{"formula": "Ti6CuTe2", "sg": "P-62m", "xc": "SG4", "conventional cell volume (Z = 1) [Å³]": 154.3}
{"formula": "BaLaNO", "sg": "#160", "xc": "BEEF-vdW", "conventional cell volume (hexagonal axes, Z = 3) [Å³]": 244.3}